Calculated properties

Calculations on HF with trifluoroacetic acid, 160 °C, 1500 Pa with B3LYP-D3(BJ) (remark: the pressure is the additive's, beside 1,000 Pa of HF) yield an energy of the helper-assisted saddle point on oxide of 0.26 eV.